Computed values

## Pb₃ZrPtSe₇ in #107
DFT (PBEsol) results
unit cell volume (Z = 2): 644.2 Å³
volume per atom: 26.84 Å³

## Li₄MgPbO₄ in #12
DFT (PBEsol) results
unit cell volume: 230.9 Å³
number of formula units Z: 2

## Ru4ZnGa5 in P4/mmm
SG4 results
unit cell volume (10 atoms): 136.3 Å³
volume per atom: 13.63 Å³

## Pb₂GeCdTe₄ in #65
DFT (r2SCAN) results
unit cell volume: 502.1 Å³
number of formula units Z: 2
volume per atom: 31.38 Å³